Pt₃Mg₂O₈ (space group C2/m), F incorporated on the O sublattice, site 4i at 0.4 0 0.63 by r²SCAN with HSE06 band edges (remark: further charges may be stable) → 0–0 transition energy for electron capture starting from charge state +1 1.57 eV, d_FC (electron capture, initial charge state +1) 0.78 eV, mean phonon energy E_ph for capture of an electron by the +1 charge state 44 meV, lower limit of the Huang-Rhys parameter for electron capture at q = +1 17.8, classical barrier height E_b for radiationless electron capture at defect charge +1 0.20 eV, vertical emission energy for radiative electron capture by the +1 state 0.78 eV
Cd4GeS6 (space group Cc) by DFT-r2SCAN → E_hull 1 meV per atom, cohesive energy 3.05 eV atom⁻¹, theoretical density 4.53 g/cc [experimental value: density 4.67 g/cm³ (monoclinic, calculated from X-ray cell)]
ZnRh₁₂V₆ (space group R3̄) by DFT-r2SCAN → mean V Bader volume 9.5 Å3, mean Rh Bader volume 15.8 Å3, mean Zn Bader volume 11.2 Å3
InYBr₆ (space group C2) by r²SCAN+rVV10 → energy of exfoliation 10.9 meV/Å², exfoliation energy 56 meV per atom, monolayer IP 7.77 eV, electron affinity of the monolayer 4.33 eV, overall nucleus-to-nucleus thickness of the 2D sheet 3.15 Å
CuY₃O₆ (space group P1̄), Cl incorporated on the O sublattice, site 2i at 0.15 0.29 0.39 by r²SCAN with HSE06 band edges → zero-phonon line (ZPL) for hole capture at q = 0 1.35 eV, relaxation energy for hole capture in charge state 0 0.61 eV, ⟨ħω⟩ (h⁺ capture, initial q = 0) 55 meV, HR factor S, lower limit (h⁺ capture, charge state 0) 11.1, classical barrier height E_b for nonradiative h⁺ capture at q = 0 0.23 eV, emission maximum assuming radiative hole capture by a center of charge 0 0.75 eV
Zn₂TeSe (space group I4̄2d) by r²SCAN+rVV10 → d_NN(Zn–Se) 2.46 Å, d_NN(Zn–Te) 2.62 Å
R-3 CaPdF6(01-12) on F-43m GaP(110) by r²SCAN+rVV10 with HSE06 band edges → valence band step from GaP to CaPdF₆ -3.75 eV, conduction band step from GaP to CaPdF₆ -1.53 eV
Co₃AsO₈ (space group C2/m) by r²SCAN+U and HSE06 → ε_s 11
Sb2Te3 (space group C2/m) by r²SCAN+rVV10 → ΔE(VB1–VB2) 0.41 eV
CdSe(100) (F4̄3m)/Cu₂CdSiTe₄(001) (I4̄2m) by r²SCAN+rVV10 → work of separation 0.861 J m-2, minimum atom–atom distance between film and substrate 2.40 Å, interfacial dipole shift 0.547 eV
Na4PdPtH4 (space group P4/mmm) by DFT-r2SCAN → ε′(633 nm) -5.0, imaginary permittivity ε″ at 633 nm 8.9
PdCoLa₂ (space group Amm2) by DFT-r2SCAN → volume 24 A^3/atom
ZnO (zinc monoxide) (space group R3m) by PET-OMAD-S (machine-learned potential) → lowest zone-centre optic mode frequency (negative when imaginary) 64.11 cm^-1
Li3Sm2TmSe6 (space group C2/m) by DFT-r2SCAN → d_NN(Li–Se) 2.81 Å, d_NN(Tm–Se) 2.83 Å, d_NN(Sm–Se) 2.90 Å
Pb₃Sr₂ (space group P4/mbm) by DFT-r2SCAN → room-temperature resistivity 64 μΩ·cm
TaHf₂C₂N (space group P3m1) by DFT-PBEsol → N(E) within ~0.4 eV of E_F 0.277 states/eV per atom
NiCo₃W₂Si₆ (space group R3m) by mBEEF (remark: doubtful: it includes the strain energy of another functional's geometry) → enthalpy of formation -0.1 eV atom⁻¹
K2Fe3(P2O7)2·2H2O (space group P21/c) by r²SCAN+U → m*_DOS (electrons) 12 mₑ, N_c at 300 K 1.1e+21 cm⁻³, spacing of the two lowest conduction bands in the spin channel of the CBM 0.10 eV, hole density-of-states effective mass 22 mₑ, effective valence band density of states (300 K) 2.6e+21 cm⁻³, energy separation to the next valence band of the same spin 0.10 eV
SnZnSbAs (space group Cc) by r²SCAN + spin-orbit coupling (remark: The undoped crystal's own electrons and holes change the coefficient by 10 μV/K or more up to 10¹⁸ per cm³ at 300 K, up to 10¹⁹ at 600 K and up to 10¹⁹ at 900 K, and the second set's often at heavier doping and lower temperature too. Those values, of which some even have their sign reversed, hang on the gap, and on giving electrons and holes the same relaxation time. r2SCAN usually makes a gap too narrow. HSE06 gives these bands a gap of 0.45 eV) → intrinsic electrical conductivity divided by the relaxation time at 300 K 0.090 ×10¹⁸ per Ω m s, intrinsic electrical conductivity divided by the relaxation time at 600 K 0.52 ×10¹⁸ per Ω m s, intrinsic electrical conductivity divided by the relaxation time at 900 K 1.4 ×10¹⁸ per Ω m s
Be₂SrN₂ (space group I4/mcm), Li incorporated on the Be sublattice by r²SCAN with HSE06 band edges (remark: further charges may be stable) → unpaired electron count at charge 0 1, unpaired electron count at charge -1 0.00
Ba₆Se₅ (space group C2/m) by r²SCAN+rVV10 → magnetization 0.023 T, spin polarization at the Fermi level -22 %
BiK₃Te₃ (space group P2₁3) by r²SCAN+rVV10 → vibrational contribution to the free energy at 50 K 14 meV per atom, vibrational contribution to the free energy at 100 K 5 meV per atom, vibrational contribution to the free energy at 200 K -28 meV per atom, vibrational contribution to the free energy at 298 K -74 meV per atom, vibrational contribution to the free energy at 600 K -259 meV per atom, vibrational contribution to the free energy at 1000 K -564 meV per atom
Ca2V2O7 (space group C2/m), interstitial H by DFT-HSE06 → (+/0) thermodynamic transition level above the valence band edge 3.03 eV, (+/0) thermodynamic transition level below the conduction band edge 1.75 eV
NaCaRuCl6 (space group P-31c) by r²SCAN+rVV10 → principal component of the electric field gradient at the chlorine site 14.8 ×10²¹ V/m², η of the EFG at Cl 0.38, unsigned quadrupole coupling constant (QCC) of Cl 29.3 MHz, highest ν_NQR(Cl) 15.0 MHz
W₃MoS₈ (space group Imm2), -0.5% uniaxial strain along [100] by rev-vdW-DF2 → harmonic mean of the directional hole effective masses 0.725 mₑ, E(ε) − E(0) 0.358 meV per atom, σ_uniaxial (tensile > 0) -1.150 GPa
BaCa(CO₃)₂ (barium calcium carbonate) (space group P321) by DFT-r2SCAN → maximum thickness-shear-mode (TSM) coupling coefficient k² 0.0 %, largest thin-film piezoelectric coefficient e_31,f 0.04 C/m², maximum energy harvesting figure of merit 0 GPa
Ga₄V₂Sc (space group I4/mmm) by DFT-r2SCAN → d(log moment)/d(log volume) 2.42, modulus of hydrostatic compression 108 GPa
Pb₂OF₂ (space group P4₂/nmc) by DFT-r2SCAN → one-dimensional rms displacement of Pb atoms at 298 K 0.107 Å, one-dimensional rms displacement of O atoms at 298 K 0.111 Å, one-dimensional rms displacement of F atoms at 298 K 0.153 Å
Ca5Ta4O15 (space group P-3m1), electrons by r²SCAN + spin-orbit coupling → thermopower at 600 K for a doping level of 1e+18 cm⁻³ -663 μV K⁻¹, thermopower at 600 K for a doping level of 1e+19 cm⁻³ -466 μV K⁻¹, thermopower at 600 K for a doping level of 1e+20 cm⁻³ -278 μV K⁻¹, thermopower at 600 K for a doping level of 1e+21 cm⁻³ -124 μV K⁻¹
Bi₂AlGa (space group R3m) by DFT-r2SCAN → enthalpy of formation 0.0 eV atom⁻¹
Cu₂Ca₃SrO₆ (space group Cm) by DFT-HSE06 → ion-clamped dielectric constant 4.18, refractive index 2.04, n_max − n_min 0.310, sub-bandgap reflectance 0.118, electronic part of the polarisability (α_el) 19.1 Å³ per formula unit
Al₂GaTe₃ (space group C2/m) by r²SCAN + spin-orbit coupling → n_i at 900 K 7.2e+15 cm⁻³